With HSE06, we obtain for ordered Hf0.5Zr0.5O2 (Pm, #6) ((1,1) superlattice) a theoretical band gap of 5.28 eV.

With r2SCAN+rVV10, we obtain for uranyl metaborate (UB2O6) (C2/c, #15) a bulk over shear modulus of 1.50, a longitudinal sound speed of 4.42 km/s, a transverse sound speed of 2.63 km/s, a mean sound speed of 2.91 km/s, a Debye temperature of 373 K and a minimum lattice thermal conductivity of 1.0 W/(m K).